Computed values

PBEsol predicts that orthorhombic Ti3VC3N (space group Amm2) has a unit cell volume of 150.9 Å³, a number of formula units Z of 2 and a volume per atom of 9.433 Å³.

r²SCAN+rVV10 gives HoCCl6 (space group P21/m) a unit cell volume (32 atoms) of 800.0 Å³.

r2SCAN gives Cd6SSe4Te (space group P3m1) a unit cell volume (Z = 1) of 351.2 Å³.

r2SCAN predicts that monoclinic Zn5S3Se2 (space group Cm) has a unit cell volume of 415.6 Å³ and a number of formula units Z of 2.

r²SCAN+SOC predicts that tetragonal Na2BaSrAs2 (space group P-4m2) has a unit cell volume (6 atoms) of 198.0 Å³ and a volume per atom of 33.00 Å³.

r²SCAN+rVV10 predicts that K6MnZrTiO4F8 (space group C2/m) has a unit cell volume (84 atoms) of 1287 Å³ and a volume per atom of 15.32 Å³.

r2SCAN gives tetragonal PtNiAl2 (space group P4/mmm) a unit cell volume of 52.26 Å³ and a number of formula units Z of 1.

r2SCAN predicts that trigonal Th2CuGa2Si3 (space group P3m1) has a unit cell volume of 164.3 Å³ and a number of atoms in the cell of 8.

HSE06 predicts that tetragonal SrMgPt2Al (space group I-4m2) has a unit cell volume of 206.5 Å³ and a number of formula units Z of 2.

SG4 predicts that monoclinic PtNiAl3 (space group P2_1/m) has a unit cell volume of 147.3 Å³, a number of formula units Z of 2 and a volume per atom of 14.73 Å³.

PET-OMat-S (machine-learned potential) gives orthorhombic CoNi3Ge2Si2 (space group Pmm2) (remark: doubtful) a unit cell volume (Z = 2) of 197.4 Å³ and a volume per atom of 12.34 Å³.

r²SCAN+rVV10 predicts that orthorhombic Sc4Sb3Te (space group Cmmm) has a unit cell volume of 402.1 Å³ and a number of atoms in the cell of 16.

r2SCAN gives tetragonal PtZn4 (space group I4/m) a unit cell volume of 139.7 Å³ and a number of formula units Z of 2.

r2SCAN predicts that Zr4NbTe4 (space group I4/m) has a unit cell volume of 448.4 Å³ and a number of atoms in the cell of 18.

r²SCAN+rVV10 gives tetragonal CsPt3In2Ga2 (space group P4mm) a unit cell volume of 188.8 Å³ and a number of formula units Z of 1.

rev-vdW-DF2 predicts that trigonal Ag5Cu2Al5 (space group P3m1) has a unit cell volume of 190.4 Å³ and a number of formula units Z of 1.